First-principles data

Hole carriers in tetragonal Rb₃Cd₂Cl₇ (space group I4/mmm) was studied in HSE06 with spin–orbit coupling, where its thermopower at 900 K for a doping level of 1e+18 cm⁻³ equals 778 uV/K, its thermopower at 900 K for a doping level of 1e+19 cm⁻³ equals 579 uV/K, its thermopower at 900 K for a doping level of 1e+20 cm⁻³ equals 380 uV/K and its thermopower at 900 K for a doping level of 1e+21 cm⁻³ equals 176 uV/K.
Within vdW-DF, orthorhombic CrMo₂Co₆Zn₃ (space group Cmmm) (remark: doubtful: it includes the strain energy of another functional's geometry) is found to have a heat of formation of 0.02 eV per atom.
Within DFT-r2SCAN, LaY3S6 (space group P21/m) is found to have a root-mean-square displacement of lanthanum atoms along a at 298 K of 0.086 Å, a square root of the b-axis mean-square displacement of La at 298 K of 0.079 Å, a 298 K rms displacement ⟨u_c²⟩^(1/2) of lanthanum atoms of 0.087 Å, a root-mean-square displacement of yttrium atoms along a at 298 K of 0.090 Å, a square root of the b-axis mean-square displacement of Y at 298 K of 0.086 Å and a 298 K rms displacement ⟨u_c²⟩^(1/2) of yttrium atoms of 0.085 Å.
Within DFT-r2SCAN, orthorhombic copper cadmium germanium sulfide (space group Pmn2₁) (at 12 GPa) is found to have a calculated minimum direct band gap of 1.347 eV. As measured, Cu2CdGeS4 (orthorhombic, Pmn21) at ambient pressure has a band gap of 2.05 eV.
Within DFT-PBEsol, trigonal AlGaN₂ (space group P3m1) (+1.2% uniaxial strain along [0001]) is found to have a calculated minimum direct band gap of 2.728 eV.
The (11-20) face of cinnabar-type mercuric selenide (outermost layer Se, subsurface 2 Hg, from the bulk band edges) was studied in DFT-HSE06, where its E_vac − E_VBM equals 6.12 eV. Experiment gives HgSe (F-43m) a surface ionisation energy of 5.8 eV (photoelectric threshold).
orthorhombic Sc₂V₄Si₅ (space group Ibam) was studied in DFT-r2SCAN, where its Sc 3d partial density of states at the Fermi level per eV per Sc atom equals 0.18, its V 3d partial density of states at the Fermi level per eV per V atom equals 0.45 and its Si 3p partial density of states at the Fermi level per eV per Si atom equals 0.032.
cubic Am₂Zr₂O₇ (space group Fd-3m) was studied in DFT-r2SCAN, where its number of 6d electrons per americium atom in filled states equals 1.1, its Am 6d-band center vs. VBM (occupied states) equals -4.75 eV, its number of 5f electrons per americium atom in filled states equals 6.3, its Am 5f-band center vs. VBM (occupied states) equals -0.92 eV, its number of 4d electrons per zirconium atom in filled states equals 1.7 and its Zr 4d-band center vs. VBM (occupied states) equals -5.08 eV.
Sc4IrPd2Ag (space group R-3m) was studied in DFT-r2SCAN, where its shear modulus G equals 45.4 GPa, its Young's modulus of elasticity equals 121 GPa, its ν equals 0.33, its density equals 7.98 g/cm3, its B equals 121 GPa and its A^U equals 0.05.
Electron carriers in monoclinic ZrSnF₆ (space group P2/c) was studied in HSE06 with spin–orbit coupling, where its thermopower at room temperature for a doping level of 1e+18 cm⁻³ equals -572 uV/K, its thermopower at room temperature for a doping level of 1e+19 cm⁻³ equals -375 uV/K, its thermopower at room temperature for a doping level of 1e+20 cm⁻³ equals -191 uV/K and its thermopower at room temperature for a doping level of 1e+21 cm⁻³ equals -67 uV/K.
Within PET-OMat-S+D3(BJ) (machine-learned potential), W2TiS5Te (space group Cm) (-0.5% biaxial strain in the (001) plane) is found to have a strain energy of 0.352 meV/atom and an average of the two in-plane principal stresses (tension taken as positive) of -0.582 GPa.
tetragonal SrCu₂P₄ (space group I4/mmm) was studied in DFT-r2SCAN, where its magnitude of e²qQ/h at the Cu site equals 8.33 MHz, its highest Cu NQR frequency equals 4.17 MHz, its main component V_zz of the EFG tensor at P equals 8.25 ×10²¹ V/m² and its η_Q(P) equals 0.96.
Within r²SCAN shifted to the HSE06 gap, monoclinic tin niobate (space group C2/c) is found to have a principal refractive index at 589 nm (axis inclined 35° to c) of 2.48, a refractive index at 589 nm for light polarized along b of 2.55 and an index of refraction at 589 nm along a principal axis tilted 37° from a of 2.81.
Within DFT-r2SCAN, orthorhombic Hf₂AlSi (space group Amm2) is found to have a bulk modulus B_0 of 139 GPa.
rhombohedral Li₇TaO₆ (space group R3) (-2.25% biaxial strain in the (11-20) plane) was studied in DFT-r2SCAN, where its lowest optical phonon frequency at Γ (imaginary shown as negative) equals 182.0 1/cm, its average ε_∞ equals 3.245 and its long-wavelength index of refraction (isotropic average) equals 1.802.
Within r²SCAN+U, perovskite TlCrO₃ is found to have a number of 6s electrons per thallium atom in filled states of 0.8, a Tl 6s-band center vs. VBM (occupied states) of -5.83 eV, a number of 6p electrons per thallium atom in filled states of 0.7, a Tl 6p-band center vs. VBM (occupied states) of -3.87 eV, a number of 3d electrons per chromium atom in filled states of 4.1 and a Cr 3d-band center vs. VBM (occupied states) of -2.25 eV.
Electron carriers in cubic Ca₆Si₂NF (space group Fm-3m) was studied in r²SCAN with spin–orbit coupling (remark: The undoped crystal's own electrons and holes change the coefficient by 10 μV/K or more up to 10¹⁸ per cm³ at 600 K and up to 10¹⁹ at 900 K, and the second set's often at heavier doping and lower temperature too. Those values, of which some even have their sign reversed, hang on the gap, and on giving electrons and holes the same relaxation time. r2SCAN usually makes a gap too narrow. HSE06 gives these bands a gap of 0.66 eV), where its maximum power factor per unit relaxation time (PF/τ) at room temperature equals 4.7 ×10¹⁰ W/(m K² s), its maximum power factor per unit relaxation time (PF/τ) at 600 K equals 12 ×10¹⁰ W/(m K² s) and its maximum power factor per unit relaxation time (PF/τ) at 900 K equals 22 ×10¹⁰ W/(m K² s).
Within DFT-HSE06, monoclinic W₃Te₅S (space group Cm) is found to have a calculated band gap of 1.28 eV.
Within r²SCAN+rVV10, a hcp osmium(10-11)/tetragonal copper zinc germanium selenide (103) stack (remark: this method failed a lab check: work of separation) is found to have a work of separation W_sep of 3.06 J m-2.
Within DFT-r2SCAN, TiWRh6 (space group P4/mmm) is found to have a color coordinate L* of 85, an a* coordinate in CIELAB color space of 2, a CIE b* of -4 and a C* (CIELAB color) of 4.
Within DFT-PBEsol, monoclinic MgRuO₄ (space group P2/c) is found to have a density of states N(E) averaged over approximately E_F ± 0.4 eV of 0.617 states/eV per atom, a VRH shear modulus G of 67.65 GPa, an E_Hill of 175.3 GPa, a ν_VRH of 0.295, an aggregate compressional wave velocity V_P of 6.875 km s⁻¹ and a transverse acoustic velocity v_T in polycrystalline form of 3.705 km s⁻¹.
orthorhombic Sr₃Pd₄Zn₄ (space group Immm) was studied in DFT-r2SCAN, where its Sr 4d partial density of states at the Fermi level per eV per Sr atom equals 0.43, its Pd 4d partial density of states at the Fermi level per eV per Pd atom equals 0.14 and its Zn 3d partial density of states at the Fermi level per eV per Zn atom equals 0.006.
The (010) face of monoclinic C2S (space group C2/c) (11.0 Å film) was studied in DFT-HSE06, where its mean NN distance equals 1.831 Å, its slab thickness between the outermost nuclei equals 9.876 Å and its shortest interatomic contact equals 1.620 Å.
tetragonal Ba₃SnS₅ (space group I4/mcm) was studied in r²SCAN+rVV10, where its average Bader volume per Ba atom equals 26.5 Å^3, its average Bader volume per Sn atom equals 17.0 Å^3 and its average Bader volume per S atom equals 31.6 Å^3.